At the DFT (r2SCAN) level, garnet-type Sr3Y2Ge3O12 shows an entropy of lattice vibrations at 50 K of 24 J/(mol K), an entropy of lattice vibrations at 100 K of 100 J/(mol K), an entropy of lattice vibrations at 200 K of 266 J/(mol K), an entropy of lattice vibrations at 298 K of 406 J/(mol K), an entropy of lattice vibrations at 600 K of 708 J/(mol K) and an entropy of lattice vibrations at 1000 K of 952 J/(mol K).
According to DFT (r2SCAN), Pd5InGe (P4/mmm, #123) has a distance to the convex hull of 0.0 meV/atom, an E_coh of 4.35 eV per atom, an electronic density of states at the Fermi level N(EF) of 0.28 per eV per atom, a bare linear specific-heat coefficient γb of 4.55 mJ/(mol K²) and a D_calc of 10.6 g/cc.
According to PBEsol+DMFT, La2PdZnP2O2 (P-4m2, #115) has a Sommerfeld coefficient γ of 8.544 mJ/(mol K²).
According to PBEsol+DMFT, Ba2NbS2Se2 (I4/mmm, #139) has a Sommerfeld coefficient γ of 15.099 mJ/(mol K²).
According to DFT (r2SCAN), SrYGa4 (I-4m2, #119) has a distance to the convex hull of 67 meV/atom, an E_coh of 3.50 eV per atom, an electronic density of states at the Fermi level N(EF) of 0.51 per eV per atom, a bare linear specific-heat coefficient γb of 7.20 mJ/(mol K²) and a D_calc of 5.54 g/cc.
At the DFT (PBEsol) level, MgP4 (P21/c, #14) shows a lowest q = 0 optical phonon frequency ν_opt (minus sign if imaginary) of 122.8 cm^-1, a mean coefficient of linear thermal expansion at T = 300 K of 7.540 ×10⁻⁶ K⁻¹, a Grüneisen constant γ at 300 K of 0.770, a heat capacity Cp at 300 K of 105.95 J/(mol K) and a standard entropy at 298.15 K of 114.45 J/(mol K).
At the self-consistent phonons (a learned potential corrected by r²SCAN, on DFT's structure as the potential relaxed it when warm) level, PrZn3P3 (P63/mmc) shows a lowest temperature of dynamical stability from SCPH with an r2SCAN-corrected MLIP of 0.0 K, an anharmonicity score at 600 K for classical nuclei from SCPH with an r²SCAN-corrected ML potential of 0.35, a static frequency of the softest cell-doubling mode at 600 K (SCPH, r2SCAN-corrected potential) of 54 cm^-1, a static-limit frequency of the softest q = 0 optical phonon at 600 K from SCPH with a machine-learned force field corrected to r²SCAN of 13 cm^-1, a lowest static phonon frequency in the supercell at 600 K (SCPH, r2SCAN-corrected potential) of 13 cm^-1 and a vibrational entropy at 600 K from SCPH with an r2SCAN-corrected machine-learning potential of 343.7 J/(mol K).
According to DFT (r2SCAN), GdY2As3 (P-3m1) has a distance to the convex hull of 0.0 meV/atom, an E_coh of 5.27 eV per atom, an electronic density of states at the Fermi level N(EF) of 0.07 per eV per atom, a bare linear specific-heat coefficient γb of 1.02 mJ/(mol K²) and a D_calc of 6.21 g/cc.
At the DFT (r2SCAN) level, Ag3Sn with 4/18 substitution of Ag atoms by Pd and 1/6 substitution of Sn atoms by Pb (remark: it fails the test of stability) shows a relative volume of formation of -6.51 %, a formation enthalpy ΔHf of -0.125 eV/atom and a formation energy relative to competing phases of 0.072 eV/atom.
According to DFT (r2SCAN), BaPdGa3 (I4mm, #107) has a distance to the convex hull of 24 meV/atom, an E_coh of 3.53 eV per atom, an electronic density of states at the Fermi level N(EF) of 0.43 per eV per atom, a bare linear specific-heat coefficient γb of 5.00 mJ/(mol K²) and a D_calc of 6.86 g/cc.
At the DFT (r2SCAN) level, Ca4Pt2Au (R-3m, #166) shows a distance to the convex hull of 40 meV/atom, an E_coh of 4.16 eV per atom, an electronic density of states at the Fermi level N(EF) of 0.39 per eV per atom, a bare linear specific-heat coefficient γb of 6.37 mJ/(mol K²), a D_calc of 7.22 g/cc and a formation energy with SOC of -0.823 eV per atom.
At the PET-MAD, harmonic, on a structure that the potential relaxed and DFT didn't level, NiCu4P2 (Cmcm) shows an upper-to-lower edge frequency ratio of the lowest phonon band gap (machine-learning potential, 1 if no gap) of 1.4, a zero-point vibrational energy (ZPVE) from a machine-learning interatomic potential of 33.9 meV/atom and a vibrational entropy at 298 K from a machine-learning potential of 227.5 J/(mol K).
At the r²SCAN, harmonic, at constant volume level, ScNiBC (P4/nmm, #129) shows a harmonic phonon specific heat Cph at 298 K using the r2SCAN functional of 73.2 J/(mol K).
At the PBEsol+DMFT at 600 K with a fixed double counting level, V3AlC2 (P63/mmc, #194) shows a share of the density of states projected onto magnetic ions at the poorer gap edge in dynamical mean-field theory (0 if there is no gap or a wide band sets it) of 0.00 % and an electronic heat capacity coefficient by DMFT of 8.04 mJ/(mol K²).
At the PBEsol+DMFT level, MgYNi2P2 (P-3m1, #164) shows a Sommerfeld coefficient γ of 4.860 mJ/(mol K²).
At the DFT (r2SCAN) level, BaO2 (C2/c, #15) shows an entropy of lattice vibrations at 50 K of 9.6 J/(mol K), an entropy of lattice vibrations at 100 K of 30.9 J/(mol K), an entropy of lattice vibrations at 200 K of 66.3 J/(mol K), an entropy of lattice vibrations at 298 K of 90.9 J/(mol K), an entropy of lattice vibrations at 600 K of 138.6 J/(mol K) and an entropy of lattice vibrations at 1000 K of 175.5 J/(mol K). Experimentally, BaO2 (I4/mmm) has a standard entropy of 22.62 cal/(mol K) (298 K).
According to r²SCAN+rVV10, YZrTe3 (C2/m) has a distance to the convex hull of 93 meV/atom, an E_coh of 4.86 eV per atom, an electronic density of states at the Fermi level N(EF) of 0.50 per eV per atom, a bare linear specific-heat coefficient γb of 5.85 mJ/(mol K²), a D_calc of 6.05 g/cc and a formation energy with SOC of -1.281 eV per atom.
According to DFT (r2SCAN), Gd3CuSiS7 (P63) has a molar heat capacity at constant volume at 50 K of 72 J/(mol K), a molar heat capacity at constant volume at 100 K of 158 J/(mol K), a molar heat capacity at constant volume at 200 K of 239 J/(mol K), a molar heat capacity at constant volume at 298 K of 268 J/(mol K), a molar heat capacity at constant volume at 600 K of 290 J/(mol K) and a molar heat capacity at constant volume at 1000 K of 296 J/(mol K).
At the PBEsol+DMFT level, CoIn6 (P4/mmm, #123) (-2% axial strain in the [100] direction) shows a Sommerfeld coefficient γ of 14.077 mJ/(mol K²).
According to r²SCAN+U, Ba2Ni7F18 (P-1, #2) has an entropy of lattice vibrations at 50 K of 43 J/(mol K), an entropy of lattice vibrations at 100 K of 165 J/(mol K), an entropy of lattice vibrations at 200 K of 429 J/(mol K), an entropy of lattice vibrations at 298 K of 643 J/(mol K), an entropy of lattice vibrations at 600 K of 1075 J/(mol K) and an entropy of lattice vibrations at 1000 K of 1409 J/(mol K).
According to DFT (r2SCAN), YAgSi2 (Cmcm, #63) has a distance to the convex hull of 13 meV/atom, an E_coh of 4.57 eV per atom, an electronic density of states at the Fermi level N(EF) of 0.23 per eV per atom, a bare linear specific-heat coefficient γb of 2.16 mJ/(mol K²) and a D_calc of 5.62 g/cc.
At the ab initio molecular dynamics (r²SCAN+rVV10, at a learned potential's melting point) level, CaSn2 (R-3m, #166) (temperature: melting, phases: both) shows an AIMD enthalpy change on melting of 46.8 kJ/mol, a relative volume change upon fusion of -3.8 %, an AIMD liquid density at the calculated melting point of 4.96 g/cc, an average atomic diffusion coefficient in the melt at the calculated melting point (AIMD) of 0.7 10⁻⁵ cm²/s, a DFT-MD melt DOS(EF) at the computed melting point of 0.46 per eV and atom and a volume of the solid at the calculated melting point from ab initio molecular dynamics of 32.18 Å³/atom.
At the DFT (r2SCAN) level, Ti5Mn2Ga (I4/mmm, #139) shows a distance to the convex hull of 20 meV/atom, an E_coh of 4.30 eV per atom, an electronic density of states at the Fermi level N(EF) of 0.65 per eV per atom, a bare linear specific-heat coefficient γb of 12.24 mJ/(mol K²) and a D_calc of 5.81 g/cc.
According to r²SCAN+U, FeSb2O6 (P42/mnm) has a distance to the convex hull of 0.0 meV/atom, an electronic density of states at the Fermi level N(EF) of 0.02 per eV per atom, a bare linear specific-heat coefficient γb of 0.45 mJ/(mol K²), a D_calc of 6.36 g/cc and a formation energy with SOC of -1.670 eV per atom.